First-principles data

compound	symmetry	case	theory	computed band gap [eV]
SrCu3Ge2	C2/m	(1 1 0) face, thickness t = 7.8 Å	r2SCAN	0.00